DFT results

La4SiTe3 in I4/mmm
functional: r²SCAN+rVV10
mean interband ε2 from 800 to 2500 nm: 5.4

Sr2Cu6As3 in P-62m
functional: r2SCAN meta-GGA
mean interband ε2 from 800 to 2500 nm: 11